We ran r2SCAN+U on Ca2AgCoF8 [Cmmm] and found that its formation energy from the elements is -3.00 eV per atom.
When Ca2 Fe1 Mn1 O5 [Pnma] is calculated with r2SCAN+U, the formation energy from the elements is -2.55 eV per atom.
When HfCu2Al [P63/mmc] is calculated with HSE06 hybrid DFT (remark: doubtful: it includes the strain energy of another functional's geometry), the formation energy from the elements is -0.32 eV per atom.
When MgAlScCd [I4/mmm] is calculated with r2SCAN-L, the formation energy from the elements is -0.19 eV per atom.
We ran r2SCAN meta-GGA on La2 S5 Sb1 [P-1] and found that its formation energy from the elements is -1.59 eV per atom.
When Cu2 Mn3 O24 P6 V1 [P1] is calculated with r2SCAN+U, the formation energy from the elements is -2.16 eV per atom.
We ran r2SCAN meta-GGA on Ag1 Ba1 F5 [P-1] and found that its formation energy from the elements is -2.51 eV per atom.
We ran GGA-PBEsol on Al2 Cu1 Rh1 Ti2 [P-6m2] and found that its formation energy from the elements is -0.53 eV per atom.